Computed values

calcium tellurite [Pnma] / DFT-r2SCAN / number of 5s electrons per tellurium atom in filled states: 1.3 / band center ε_5s − E_VBM of occupied Te states: -7.97 eV / number of 5p electrons per tellurium atom in filled states: 1.9 / band center ε_5p − E_VBM of occupied Te states: -4.28 eV / number of 2p electrons per oxygen atom in filled states: 5.1 / band center ε_2p − E_VBM of occupied O states: -2.60 eV
KYb(NH2)4 [C2/c] / DFT-r2SCAN / number of 3p electrons per potassium atom in filled states: 6.0 / band center ε_3p − E_VBM of occupied K states: -12.71 eV / number of 5d electrons per ytterbium atom in filled states: 1.2 / band center ε_5d − E_VBM of occupied Yb states: -2.65 eV / number of 4f electrons per ytterbium atom in filled states: 13.1 / band center ε_4f − E_VBM of occupied Yb states: -1.26 eV
Sc2Cr4Fe3C3 [C2/c] / DFT-r2SCAN / number of 2p electrons per carbon atom in filled states: 3.2 / centre of gravity of the occupied C 2p states with respect to the Fermi energy: -4.42 eV
Ag2ZnAuF6 [P-1] / DFT-r2SCAN / number of 4d electrons per silver atom in filled states: 9.9 / band center ε_4d − E_VBM of occupied Ag states: -1.40 eV / number of 3d electrons per zinc atom in filled states: 9.9 / band center ε_3d − E_VBM of occupied Zn states: -4.24 eV / number of 5d electrons per gold atom in filled states: 9.1 / band center ε_5d − E_VBM of occupied Au states: -3.14 eV
Ag12Ga6Sn [R-3] / DFT-r2SCAN / number of 5s electrons per tin atom in filled states: 1.6 / centre of gravity of the occupied Sn 5s states with respect to the Fermi energy: -7.58 eV / number of 5p electrons per tin atom in filled states: 3.2 / centre of gravity of the occupied Sn 5p states with respect to the Fermi energy: -3.47 eV
C8H18N10S2 [P-1] / r²SCAN+rVV10 / number of 3p electrons per sulfur atom in filled states: 3.0 / band center ε_3p − E_VBM of occupied S states: -4.60 eV
Y2PdZn [P21/m] / DFT-r2SCAN / number of 4d electrons per yttrium atom in filled states: 2.2 / centre of gravity of the occupied Y 4d states with respect to the Fermi energy: -1.77 eV / number of 4d electrons per palladium atom in filled states: 9.3 / centre of gravity of the occupied Pd 4d states with respect to the Fermi energy: -3.45 eV / number of 3d electrons per zinc atom in filled states: 9.9 / centre of gravity of the occupied Zn 3d states with respect to the Fermi energy: -7.34 eV
Sc5Rh4Si10 [P4/mbm] / DFT-r2SCAN / number of 3d electrons per scandium atom in filled states: 1.9 / centre of gravity of the occupied Sc 3d states with respect to the Fermi energy: -2.31 eV / number of 4d electrons per rhodium atom in filled states: 8.4 / centre of gravity of the occupied Rh 4d states with respect to the Fermi energy: -3.72 eV / number of 3p electrons per silicon atom in filled states: 2.9 / centre of gravity of the occupied Si 3p states with respect to the Fermi energy: -3.69 eV
ZnSnSb2 [I-42d] / r²SCAN+rVV10 / number of 3d electrons per zinc atom in filled states: 10 / band center ε_3d − E_VBM of occupied Zn states: -7.39 eV / number of 5s electrons per tin atom in filled states: 1.4 / band center ε_5s − E_VBM of occupied Sn states: -8.13 eV / number of 5p electrons per tin atom in filled states: 2.4 / number of 5s electrons per antimony atom in filled states: 1.7
Cr3Nb5Se20 [Pm] / r²SCAN+rVV10 / number of 3d electrons per chromium atom in filled states: 4.8 / centre of gravity of the occupied Cr 3d states with respect to the Fermi energy: -2.44 eV / number of 4d electrons per niobium atom in filled states: 4.0 / number of 4p electrons per selenium atom in filled states: 4.3 / centre of gravity of the occupied Se 4p states with respect to the Fermi energy: -3.69 eV
LiPaSnSe4 [Imma] / r²SCAN+rVV10 / number of 6d electrons per protactinium atom in filled states: 2.7 / number of 5f electrons per protactinium atom in filled states: 1.6 / band center ε_5f − E_VBM of occupied Pa states: -1.74 eV / number of 5s electrons per tin atom in filled states: 1.9 / band center ε_5s − E_VBM of occupied Sn states: -5.19 eV / number of 5p electrons per tin atom in filled states: 1.7
K2CePa2Se6 [C2/m] / r²SCAN+rVV10 / number of 3p electrons per potassium atom in filled states: 6.0 / centre of gravity of the occupied K 3p states with respect to the Fermi energy: -15.27 eV / number of 5d electrons per cerium atom in filled states: 1.7 / number of 4f electrons per cerium atom in filled states: 1.2 / centre of gravity of the occupied Ce 4f states with respect to the Fermi energy: -0.88 eV / number of 6d electrons per protactinium atom in filled states: 2.3
MgTiCuIn [P4mm] / DFT-r2SCAN / number of 5p electrons per indium atom in filled states: 2.7 / centre of gravity of the occupied In 5p states with respect to the Fermi energy: -3.16 eV
LaPd2Si [Pnma] / DFT-r2SCAN / number of 5d electrons per lanthanum atom in filled states: 2.1 / centre of gravity of the occupied La 5d states with respect to the Fermi energy: -2.92 eV / number of 4f electrons per lanthanum atom in filled states: 0.2 / centre of gravity of the occupied La 4f states with respect to the Fermi energy: -2.49 eV / number of 4d electrons per palladium atom in filled states: 9.2 / centre of gravity of the occupied Pd 4d states with respect to the Fermi energy: -3.60 eV
Pd2PtCu5 [I4/mmm] / DFT-r2SCAN / number of 4d electrons per palladium atom in filled states: 9.4 / centre of gravity of the occupied Pd 4d states with respect to the Fermi energy: -2.68 eV / number of 5d electrons per platinum atom in filled states: 9.3 / centre of gravity of the occupied Pt 5d states with respect to the Fermi energy: -3.09 eV / number of 3d electrons per copper atom in filled states: 9.8 / centre of gravity of the occupied Cu 3d states with respect to the Fermi energy: -2.36 eV
C20H10F6 [C2/c] / r²SCAN+rVV10 / number of 2p electrons per carbon atom in filled states: 2.6 / band center ε_2p − E_VBM of occupied C states: -5.38 eV / number of 1s electrons per hydrogen atom in filled states: 0.7 / band center ε_1s − E_VBM of occupied H states: -6.18 eV / number of 2p electrons per fluorine atom in filled states: 5.0 / band center ε_2p − E_VBM of occupied F states: -7.12 eV
TbTiGe [P4/nmm] / DFT-r2SCAN / number of 5d electrons per terbium atom in filled states: 2.1 / centre of gravity of the occupied Tb 5d states with respect to the Fermi energy: -1.77 eV / number of 3d electrons per titanium atom in filled states: 2.8 / centre of gravity of the occupied Ti 3d states with respect to the Fermi energy: -1.29 eV / number of 4s electrons per germanium atom in filled states: 1.4 / centre of gravity of the occupied Ge 4s states with respect to the Fermi energy: -8.54 eV
Co(NH3)3(CN)3 [R-3] / r²SCAN+rVV10 / number of 3d electrons per cobalt atom in filled states: 7.5 / band center ε_3d − E_VBM of occupied Co states: -1.28 eV / number of 2p electrons per carbon atom in filled states: 2.5 / band center ε_2p − E_VBM of occupied C states: -3.19 eV / number of 2p electrons per nitrogen atom in filled states: 4.0 / band center ε_2p − E_VBM of occupied N states: -3.95 eV
InF4 [C2/m] / r²SCAN+rVV10 / number of 5s electrons per indium atom in filled states: 0.4 / band center ε_5s − E_VBM of occupied In states: -4.36 eV / number of 5p electrons per indium atom in filled states: 0.5 / band center ε_5p − E_VBM of occupied In states: -2.77 eV / number of 2p electrons per fluorine atom in filled states: 5.4 / band center ε_2p − E_VBM of occupied F states: -1.99 eV
V4O5(AsO4)2 [P1] / DFT-r2SCAN / number of 3d electrons per vanadium atom in filled states: 3.0 / band center ε_3d − E_VBM of occupied V states: -3.70 eV / number of 4s electrons per arsenic atom in filled states: 0.5 / band center ε_4s − E_VBM of occupied As states: -10.59 eV / number of 4p electrons per arsenic atom in filled states: 1.1 / band center ε_4p − E_VBM of occupied As states: -6.87 eV
YBiO4 [P2_1/c] / DFT-r2SCAN / number of 2p electrons per oxygen atom in filled states: 4.9 / band center ε_2p − E_VBM of occupied O states: -1.71 eV
Ca2AcNbO6 [Pc] / DFT-r2SCAN / number of 6d electrons per actinium atom in filled states: 1.1 / band center ε_6d − E_VBM of occupied Ac states: -2.18 eV / number of 5f electrons per actinium atom in filled states: 0.4 / band center ε_5f − E_VBM of occupied Ac states: -1.57 eV / number of 4d electrons per niobium atom in filled states: 2.5 / band center ε_4d − E_VBM of occupied Nb states: -3.14 eV
Co3Sn5Ge [C2/m] / DFT-r2SCAN / number of 4s electrons per germanium atom in filled states: 1.6 / centre of gravity of the occupied Ge 4s states with respect to the Fermi energy: -8.52 eV / number of 4p electrons per germanium atom in filled states: 2.6 / centre of gravity of the occupied Ge 4p states with respect to the Fermi energy: -3.23 eV
Na3(HSO4)(SO4) [P2_1/c] / DFT-r2SCAN / number of 1s electrons per hydrogen atom in filled states: 0.4 / band center ε_1s − E_VBM of occupied H states: -8.78 eV / number of 3p electrons per sulfur atom in filled states: 1.2 / band center ε_3p − E_VBM of occupied S states: -5.98 eV / number of 2p electrons per oxygen atom in filled states: 4.9 / band center ε_2p − E_VBM of occupied O states: -2.79 eV
C9H5ClFNO2S [P2_1/c] / r²SCAN+rVV10 / number of 2p electrons per nitrogen atom in filled states: 3.6 / band center ε_2p − E_VBM of occupied N states: -3.48 eV / number of 3p electrons per sulfur atom in filled states: 1.7 / band center ε_3p − E_VBM of occupied S states: -7.34 eV / number of 3p electrons per chlorine atom in filled states: 5.2 / band center ε_3p − E_VBM of occupied Cl states: -2.93 eV
FePa2S6 [P21/c] / DFT-r2SCAN / number of 3d electrons per iron atom in filled states: 6.3 / band center ε_3d − E_VBM of occupied Fe states: -3.48 eV / number of 6d electrons per protactinium atom in filled states: 2.7 / number of 5f electrons per protactinium atom in filled states: 1.7 / band center ε_5f − E_VBM of occupied Pa states: -2.03 eV / number of 3p electrons per sulfur atom in filled states: 4.4
PtIrO4 [P2/m] / DFT-r2SCAN / number of 5d electrons per platinum atom in filled states: 7.6 / centre of gravity of the occupied Pt 5d states with respect to the Fermi energy: -4.74 eV / number of 5d electrons per iridium atom in filled states: 6.7 / centre of gravity of the occupied Ir 5d states with respect to the Fermi energy: -3.84 eV / number of 2p electrons per oxygen atom in filled states: 4.9 / centre of gravity of the occupied O 2p states with respect to the Fermi energy: -5.35 eV
K3NpO4(O2)2 [P2_1/c] / DFT-r2SCAN / number of 2p electrons per oxygen atom in filled states: 4.3 / band center ε_2p − E_VBM of occupied O states: -3.65 eV
YScTe2 [P-3m1] / r²SCAN+rVV10 / number of 4d electrons per yttrium atom in filled states: 2.3 / number of 3d electrons per scandium atom in filled states: 2.0 / centre of gravity of the occupied Sc 3d states with respect to the Fermi energy: -2.61 eV / number of 5s electrons per tellurium atom in filled states: 1.7 / centre of gravity of the occupied Te 5s states with respect to the Fermi energy: -12.75 eV / number of 5p electrons per tellurium atom in filled states: 4.6
Rb2Pu2ZrSe6 [C2/m] / r²SCAN+rVV10 / number of 4p electrons per rubidium atom in filled states: 6.0 / band center ε_4p − E_VBM of occupied Rb states: -11.61 eV / number of 6d electrons per plutonium atom in filled states: 2.0 / number of 5f electrons per plutonium atom in filled states: 5.3 / band center ε_5f − E_VBM of occupied Pu states: -0.87 eV / number of 4d electrons per zirconium atom in filled states: 2.6
Na2AcIrO6 [P2_1/c] / DFT-r2SCAN / number of 2p electrons per oxygen atom in filled states: 4.8 / band center ε_2p − E_VBM of occupied O states: -2.54 eV
Ba2Sn(OH)8 [P21/c] / DFT-r2SCAN / number of 2p electrons per oxygen atom in filled states: 5.1 / band center ε_2p − E_VBM of occupied O states: -2.02 eV / number of 1s electrons per hydrogen atom in filled states: 0.3 / band center ε_1s − E_VBM of occupied H states: -4.85 eV